LiSr$_{2}$SiO$_{4}$F in No. 11, positive charge carriers (holes); r²SCAN+SOC; Seebeck coefficient at 600 K (doping 1e+18 per cm³): 761 μV/K; Seebeck coefficient at 600 K (doping 1e+19 per cm³): 563 μV/K; Seebeck coefficient at 600 K (doping 1e+20 per cm³): 366 μV/K; Seebeck coefficient at 600 K (doping 1e+21 per cm³): 179 μV/K
PTeO5 in Pnma; r2SCAN; width of hyperbolic range: 1.88 eV; mean interband ε2 from 800 to 2500 nm: 1.4
BaGa2Se4 in Cccm, Ga on Se's site, site 8k at 0.25 0.25 0.16, in the growth that favours it most; r²SCAN+rVV10 with HSE06 band edges (remark: further charges may be stable); formation energy with Fermi level in mid gap: 2.05 eV
Y5Ru2Sb in I4/mcm; r2SCAN; nearest neighbours (Y–Ru): 2.88 Å; nearest neighbours (Y–Sb): 3.30 Å
1T-ZrTe$_{2}$, uniaxially strained by +2% along [11-20]; HSE06+D3(BJ) (remark: without LO-TO splitting); top optical phonon: 239 cm-1
Mg-Co-Al compound MgCo$_{2}$Al$_{9}$ in No. 191; r2SCAN; plasma frequency: 4.31 eV; rms Fermi velocity: 6.75 ×10⁵ m/s; resistivity times mean free path: 18.9 ×10⁻¹⁶ Ω m²; lowest plasma frequency: 3.87 eV; highest plasma frequency: 5.08 eV; resistivity times mean free path along best axis: 12.8 ×10⁻¹⁶ Ω m²
Sb$_{5}$Se$_{5}$S$_{2}$ in No. 12; r²SCAN+rVV10; unscreened plasma energy of free electrons: 2.85 eV; least unscreened plasma energy over polarisations: 0.52 eV; sunlight absorbed by an opaque piece: 51 %; daylight through a 10 nm film: 24 %; mean interband ε2 from 800 to 2500 nm: 12
Y2Ni3RuP4 in P-4m2; r2SCAN; volume: 14.5 Å³/atom
Sr$_{3}$LaAl$_{3}$TaO$_{12}$ in No. 38; r2SCAN (remark: has imaginary modes); most imaginary phonon frequency: -88 cm-1
InPt4Tb in #216; r2SCAN; colour CIELAB (L*): 81; colour CIELAB (a*): -6; colour CIELAB (b*): 3; colour CIELAB (C*): 6
yttrium manganese palladium oxide Y$_{2}$MnPdO$_{6}$ in No. 14, 300 K; r²SCAN+U; lattice thermal conductivity within one 100 nm grain (a): 3.2 W/(m K); lattice thermal conductivity within one 100 nm grain (b): 3.7 W/(m K); lattice thermal conductivity within one 100 nm grain (c): 3.0 W/(m K)
GaAs in F-43m, Mg migration by the interstitial mechanism, zinc-blende, charge +2; HSE06; migration barrier (in all three dimensions): 0.87 eV
BaSrPtZn in R3m; r²SCAN+rVV10; colour CIELAB (L*): 76; colour CIELAB (a*): 6; colour CIELAB (b*): 3; colour CIELAB (C*): 7
beta-Zr in No. 229, (100) surface plane, top layer Zr, then Zr; r2SCAN; tensile surface stress averaged over directions: 2.2 N/m
CdCl2 in R-3m, sheet, 3 layers; r²SCAN+D3(BJ); surface electron affinity: 3.98 eV
V2ZnC in R3m; r2SCAN; colour CIELAB (L*): 78; colour CIELAB (a*): -4; colour CIELAB (b*): 1; colour CIELAB (C*): 4
Hf-Mo compound Hf$_{3}$Mo in No. 166; r²SCAN, from the Fermi surface; mean plasma frequency: 5.68 eV
SrGeN$_{2}$ in No. 15; r2SCAN; elastic constant (C44): 58.4 GPa; elastic constant (C55): 58.9 GPa; elastic constant (C66): 114 GPa; elastic constant (C15): -0.5 GPa; elastic constant (C25): 0.1 GPa; elastic constant (C35): -1.0 GPa
ZrPtGa5 in P4/mmm; PET-OMat-S (machine-learned potential); volume: 17.9 Å³/atom
holmium aluminum silicide Ho$_{2}$Al$_{3}$Si$_{2}$ in No. 12; r2SCAN; shear modulus: 73.1 GPa; Young's modulus: 175 GPa; Poisson ratio: 0.19; density: 5.93 g/cm³; hydrostatic bulk modulus: 95.0 GPa; universal anisotropy index: 0.19
MoCrRuPt in Pmmm; r2SCAN; reflectance (450 nm): 64 %; reflectance (550 nm): 65 %; reflectance (633 nm): 66 %; reflectance (650 nm): 66 %
diamond cubic Si, oxygen interstitial neighboring a substitutional selenium atom; r2SCAN; binding energy (positive if they attract) (Se_Si(+2) + O_i(0) → Se_Si–O_i(+2)): 0.32 eV; binding energy (positive if they attract) (Se_Si(+1) + O_i(0) → Se_Si–O_i(+1)): 0.26 eV; binding energy (positive if they attract) (Se_Si(0) + O_i(0) → Se_Si–O_i(0)): 0.20 eV
MoO3-II in P21/m, interstitial O; HSE06; zero phonon line (hole capture at charge 0): 1.83 eV; relaxation energy (hole capture at charge 0): 1.32 eV; mean phonon energy (hole capture at charge 0): 81 meV; lower bound on the Huang Rhys factor (hole capture at charge 0): 16.2; classical barrier to nonradiative capture (hole capture at charge 0): 0.05 eV
Sr-Zn-Al compound Sr$_{3}$Zn$_{4}$Al$_{2}$ in No. 12; r2SCAN; plasma frequency: 3.29 eV; rms Fermi velocity: 4.48 ×10⁵ m/s; resistivity times mean free path: 22.1 ×10⁻¹⁶ Ω m²; lowest plasma frequency: 2.52 eV; highest plasma frequency: 4.14 eV; resistivity times mean free path along best axis: 15.1 ×10⁻¹⁶ Ω m²